Compound, Symmetry, Functional, Result
Ga5P3As2, C2, GFN1-xTB (tight binding), unit-cell volume 460.4 Å³; number of formula units Z 2
Sn7PbSr8K8HCl38F, P1, r²SCAN+rVV10, unit-cell volume 1682 Å³; number of formula units Z 1
PdAu, Pm-3m, EAM (force field), unit-cell volume (Z = 1) 32.18 Å³
Co3Ni2Ru, P3m1, GGA-PBE, unit-cell volume (Z = 1) 68.98 Å³
GaMn2NaSe4, Pmn2_1, r²SCAN+rVV10, unit-cell volume 410.4 Å³; number of formula units Z 2; volume per atom 25.65 Å³
IrSr2H5, I4mm, PET-OMAD-S (machine-learned potential), unit-cell volume 213.7 Å³; number of atoms in the cell 16
HfTaGa, Fmmm, MACE-MPA-0 (machine-learned potential), unit-cell volume (24 atoms) 430.7 Å³; volume per atom 17.95 Å³
Si2As2O, Cmc2_1, HSE, unit-cell volume 408.5 Å³; number of formula units Z 4